Computed values

GeTa3C3Sn (R3m, No. 160) | DFT (PBE) | unit-cell volume (hexagonal axes, Z = 3): 398.6 Å³
B2 CdCa | DFT (r2SCAN) | cell volume V (Z = 1): 55.55 Å³
In5Au8Ni (Amm2, No. 38) | MACE-MPA-0 (machine-learned potential) (remark: doubtful: it relaxed to a cell whose proportions differ from the given one's by over 8%) | unit-cell volume (28 atoms): 543.7 Å³ | volume per atom: 19.42 Å³
SnIr6Hf (P4/mmm, No. 123) | PET-OMat-S (machine-learned potential) | volume of the unit cell (8 atoms): 125.8 Å³